With r2SCAN, we obtain for Co2 Pt1 (Cm, #8) a distance between nearest cobalt atoms of 2.52 Å and a minimum Co–Pt interatomic distance of 2.54 Å. Calculations on C4H16Cd2O15S (C2/c, #15) with r2SCAN+rVV10 yield an effective mass of electrons of 0.86 m0. With PBEsol, we obtain for ScCsTe2O8 (P-3m1) (on the lattice of ScCsSe2O8) a calculated lowest direct bandgap of 2.579 eV. With r2SCAN, we obtain for Fe1 Sn4 (I4/mmm, #139) a density of electronic states at ε_F of 0.37 per eV per atom. Calculations on NaRaH3 (Pm-3m) with r2SCAN yield a number of electrons in occupied 1s states per H atom of 1.6 and a centre of gravity of the occupied H 1s states with respect to the top of the valence band of -1.13 eV. Calculations on Cu1 Rh2 Zn6 (C2/m, #12) with r2SCAN yield a L* (CIELAB colour) of 80, a colour parameter a* of 0.00, a CIELAB b* (+ yellow, − blue) of 7 and a C* value in CIELAB color space of 7. With LDA, we obtain for a 2D sheet of Al1 Na1 P2 Se6 (C2, #5) (3-layer slab) a surface ionization energy of 6.23 eV. With r2SCAN+rVV10 and r2SCAN, we obtain for Ba1 Mg1 P2 Sr1 (Cmc21, #36) a Raman shift of the strongest line of 108 cm-1, a percent of the area under the Raman spectrum due to the strongest band of 21, a Raman efficiency (strongest line) of 490 ×10⁻⁹ per cm per sr, a Raman scattering efficiency integrated over the whole spectrum of 2400 ×10⁻⁹ per cm per sr and an orientationally averaged clamped-ion permittivity of 7.36. Calculations on Au1 Li1 Te1 (P63mc, #186) with PBEsol yield a lowest optical-branch frequency at the BZ center (negative for an imaginary mode) of 25.52 cm-1. Calculations on a sheet of CdBr2 (R-3m) (1 layer) with LDA yield a surface electron affinity (EA) of 3.53 eV. With HSE12s, we obtain for Ba4CuAuSb2 (P4/mmm) an effective mass of electrons of 0.18 m0. With r2SCAN+rVV10, we obtain for La1 Mn1 Rb1 S3 (Cmcm, #63) an electron density-of-states effective mass of 3.1 m0, a CB effective density of states at 300 K of 1.4e+20 cm⁻³, an energy separation to the next conduction band of the same spin of 0.16 eV, an effective mass of a hole (m*_h) of 3.0 m0, a hole density-of-states effective mass of 3.1 m0 and a valence band effective density of states N_v at 300 K of 1.4e+20 cm⁻³. Calculations on a (100) slab of Cu4 Sc3 Zr1 (P4/mmm, #123) (terminated by Sc3Zr over 4 Cu and, on the other side, terminated by 4 Cu over Sc3Zr) with r2SCAN yield a mean surface excess energy per unit area of 1.76 J m-2 and a mean direction-averaged surface stress (tensile positive) of 1.2 N/m. Calculations on Ca2 Mg1 Pt4 Si3 (P-4m2, #115) with r2SCAN yield a zz component of the Ca electric-field-gradient tensor in its principal axis system of 1.44 ×10²¹ V/m², an asymmetry parameter η of the Ca EFG tensor of 0.12, an absolute value of eQV_zz/h at the calcium nucleus of 1.42 MHz, a highest pure quadrupole resonance frequency of calcium of 0.303 MHz, a zz component of the Mg electric-field-gradient tensor in its principal axis system of 0.63 ×10²¹ V/m² and an asymmetry parameter η of the Mg EFG tensor of 0.00. Calculations on cubic BaZrO3(100) on top of ReO3-type UO3(100) with r2SCAN+rVV10 with HSE06 band edges yield a valence band offset of BaZrO3 with respect to UO3 of -0.939 eV and a conduction band offset of BaZrO3 with respect to UO3 of 1.40 eV. Calculations on Ge1 Mn1 V1 (Pnma, #62) with r2SCAN yield a formation enthalpy of -0.27 eV atom⁻¹. With r2SCAN+SOC, we obtain for hole carriers in BaNpO4(OH)·H2O (P-1, #2) (remark: The undoped crystal's own electrons and holes change the coefficient by 10 μV/K or more up to 10¹⁸ per cm³ at 900 K, and the second set's often at heavier doping and lower temperature too. Those values hang on the gap, and on giving electrons and holes the same relaxation time. r2SCAN usually makes a gap too narrow. HSE06 gives these bands a gap of 3.18 eV; The holes are so heavy that they may hop rather than move in bands, which the calculation assumes) a Seebeck coefficient at 300 K and a carrier concentration of 1e+18 cm⁻³ of 669 μV/K, a Seebeck coefficient at 300 K and a carrier concentration of 1e+19 cm⁻³ of 471 μV/K, a Seebeck coefficient at 300 K and a carrier concentration of 1e+20 cm⁻³ of 276 μV/K and a Seebeck coefficient at 300 K and a carrier concentration of 1e+21 cm⁻³ of 95 μV/K. With r2SCAN, we obtain for Ge1 Pt1 Ti1 (P21/m, #11) a formation enthalpy of -0.61 eV atom⁻¹. Calculations on Sc2Ni2Zn (C2/c) with r2SCAN yield a formation enthalpy of -0.47 eV atom⁻¹. Calculations on a neutral Y-on-Pt antisite (site 1 of 4) in Y3Pt8Cu (Cm) (36-atom cell) with r2SCAN yield a density of states within about 0.4 eV of the Fermi energy of 0.488 states/eV per atom. Calculations on CoGa2S4 (I-4) with r2SCAN and PBEsol+U yield a frequency of the strongest IR mode of 329 cm-1, an I_IR of the strongest band of 1203 km/mol, an infrared intensity sum of 1904 km/mol and a highest polar LO phonon frequency of 385 cm-1. Calculations on Au2 Ho1 Si2 (I4/mmm, #139) with r2SCAN yield a volume-normalized absorption cross section of a small nanosphere in water (400–700 nm) of 13 μm²/μm³ and a volume-normalized absorption cross section of a small nanosphere in water (700–1350 nm) of 6.1 μm²/μm³. Calculations on Mo1 N2 V1 (P-6, #174) with PET-MAD-S 1.6 (machine-learned potential) yield a formation enthalpy of -0.95 eV atom⁻¹. With r2SCAN+rVV10, we obtain for Cs2RbCd2Br7 (I4/mmm) an energy above the hull (EAH) of 22 meV atom⁻¹, an E_coh of 2.84 eV atom⁻¹ and a ρ_calc of 4.44 g cm⁻³.